Calculated properties

r2SCAN gives Ti2CuZn (#225) an energy above the hull (EAH) of 61 meV/atom, a cohesive energy E_c of 3.83 eV/atom, a density of states at the Fermi energy of 0.79 per eV per atom, an unrenormalised electronic heat capacity coefficient of 7.48 mJ/(mol K²) and a volumetric mass density of 6.24 g/cm³.